Calculated properties

Formula, Symmetry, Case, Theory, Remark, Result
tetragonal strontium ruthenium iridium silicide (SrRuIrSi2), I-4m2, -, r²SCAN, -, Fermi-level DOS including spin-orbit effects 0.41 per eV per atom
tetragonal Sr2CaPt4Zn3 intermetallic, P-4m2, -, r²SCAN, -, abs(C_Q) for Ca 1.90 MHz; highest Ca NQR frequency 0.407 MHz
tetragonal vanadium tantalum germanide (VTaGe), I4/mmm, -, PBEsol+DMFT, -, max. long-lived d moment (PM state) 0.914 μB; maximum equal-time d-shell moment 2.124 μB; quasi-particle mass in units of the bare band mass 1.831
orthorhombic yttrium copper sulfide (YCuS2), P212121, "(001)-oriented surface, 6.2 Å thick layer", HSE06+BSE, -, lowest direct exciton binding energy 1.086 eV; optical gap (lowest bright exciton) 1.762 eV
orthorhombic In2GeS4, Pnma, "Ga-for-Ge substitution (Ga_Ge), growth conditions most conducive to defect formation", r2SCAN with HSE06 band edges, -, ΔE_f(q = +1) with the Fermi energy at the VBM 0.49 eV; ΔE_f(q = -1) with the Fermi energy at the VBM 2.03 eV
Ta2S3, P6322, -, r²SCAN, -, bulk elastic modulus 116 GPa
amorphous silicon sodium oxide (Si0.66Na0.34O1.49), -, -, r2SCAN+rVV10, a learned potential made the glass, "Cahill-Watson-Pohl minimum thermal conductivity at T = 300 K 0.94 W/m·K; κ_min (Cahill-Pohl, high-T limit) 1.0 W/m·K; longitudinal speed of sound 5.02 km s⁻¹; v_T 3.04 km s⁻¹"
AgBiO3, R-3, electrons, HSE06 with spin–orbit coupling, -, Seebeck coefficient S at T = 600 K and doping concentration 1e+18 cm⁻³ -54 μV/K; Seebeck coefficient S at T = 600 K and doping concentration 1e+19 cm⁻³ -55 μV/K; Seebeck coefficient S at T = 600 K and doping concentration 1e+20 cm⁻³ -53 μV/K